Calculated properties

We ran r2SCAN on orthorhombic ScAl2N3 [Immm] and found that its unit cell volume (12 atoms) is 112.8 Å³.

When trigonal GdZnAlGe2 [P3m1] is calculated with r2SCAN, the unit cell volume (Z = 1) is 103.6 Å³ and the volume per atom is 20.71 Å³.